DFT results

[r2SCAN meta-GGA] Sc3Ag2Zn7 [R-3m]: conventional cell volume (hexagonal axes) = 602.6 Å³, number of atoms in the cell = 36
[EAM (force field)] ZrPt8 [I4/mmm]: unit cell volume (Z = 2) = 287.7 Å³
[DFT (PBE)] Hf4AlNbC6 [C2]: unit cell volume = 287.0 Å³, number of atoms in the cell = 24
[r2SCAN meta-GGA] GdFeNi2 [P63/mmc]: volume of the unit cell (Z = 6) = 359.5 Å³
[EAM (force field)] MgPd6Au [P4/mmm]: cell volume (8 atoms) = 125.4 Å³, volume per atom = 15.68 Å³
[r2SCAN meta-GGA] NiIn [C2/m]: volume of the conventional unit cell = 262.9 Å³, number of formula units Z = 8, volume per atom = 16.43 Å³
[r²SCAN+rVV10] B2 RhAl [Pm-3m]: volume of the conventional unit cell = 26.22 Å³, number of formula units Z = 1
[vdW-DF3-opt2] hafnium pentatelluride (HfTe5) [Cmcm]: conventional cell volume = 792.5 Å³, number of formula units Z = 4
[GFN1-xTB (tight binding)] Mo2S3Se [P3m1] (remark: doubtful: it relaxed to a cell whose proportions differ from the given one's by over 8%): conventional cell volume = 110.7 Å³, number of atoms in the cell = 6, volume per atom = 18.46 Å³
[r2SCAN meta-GGA] yttrium scandate (YScO3) [P3m1]: unit cell volume = 61.43 Å³, number of formula units Z = 1, volume per atom = 12.29 Å³
[DFT (PBEsol)] Sr2IrCuC [P4/mmm]: unit cell volume = 110.7 Å³, number of formula units Z = 1
[r2SCAN meta-GGA] Li2Zr3N4 [R-3m]: unit cell volume (hexagonal axes) = 296.2 Å³, number of formula units Z = 3
[DFT-LDA] CaMgZnSi2 [I-4m2]: cell volume (10 atoms) = 185.4 Å³
[r2SCAN meta-GGA] LuPdGe [P63mc]: volume of the conventional unit cell = 113.7 Å³, number of formula units Z = 2
[r2SCAN meta-GGA] ScZr3O [Pm-3m]: unit cell volume (Z = 1) = 94.43 Å³
[DFT (PBEsol)] ordered Ge0.25Si0.75O2 [Pmmm]: unit cell volume (12 atoms) = 99.01 Å³